[MACE-MPA-0 (machine-learned potential)] B2 RuGa: shear modulus (Hill average) = 87.03 GPa, Young's modulus (Hill average) = 226.4 GPa, elastic constant C11 = 308.6 GPa, elastic constant C12 = 129.6 GPa, elastic constant C44 = 85.44 GPa, Poisson's ratio (Hill average) = 0.301
[PET-OMAD-S (machine-learned potential)] ordered Si0.5Ge0.2Sn0.3 in No. 160: shear modulus (Hill average) = 21.40 GPa, Young's modulus (Hill average) = 57.65 GPa, elastic constant C11 = 94.48 GPa, elastic constant C12 = 43.79 GPa, elastic constant C13 = 43.26 GPa, elastic constant C33 = 117.1 GPa